First-principles data

SCC-DFTB (tight binding) run on hcp Ag [#194] finished: unit cell volume = 38.59 Å³, number of atoms in the cell = 2
SCAN run on Sc5Ge3 [#193] finished: unit cell volume (Z = 2) = 318.4 Å³, volume per atom = 19.90 Å³